With r2SCAN, we obtain for Y2SiGe (Amm2) (3 + 3 superlattice) an average nearest-neighbor distance around Ge (CN = 2) of 2.654 Å.